compound, space group, functional, distance between the nearest niobium and oxygen atoms [Å], distance between the nearest lanthanum and oxygen atoms [Å], distance between the nearest rubidium and oxygen atoms [Å], distance between the nearest rubidium and chlorine atoms [Å]
ClLaNb2O7Rb2, P4/mmm, DFT-r2SCAN, 1.77, 2.69, 3.12, 3.40